First-principles data

Formula; Space group; Theory; Hull distance [meV atom⁻¹]; Atomization energy per atom [eV per atom]; DOS(EF) [per eV per atom]; γ_band [mJ/(mol K²)]; Volumetric mass density [g cm⁻³]; Formation enthalpy with spin-orbit coupling [eV per atom]
Sn2InSe3; Immm, no. 71; r2SCAN+rVV10; 76; 3.41; 0.23; 3.30; 6.23; -0.452